Calculated properties

Compound	Symmetry	Method	Remark	Energy relative to the Pmmm order [meV/atom]
ordered Mg0.5Cd0.5B2	Pmma	r2SCAN-L	doubtful: it includes the strain energy of another functional's geometry	4.772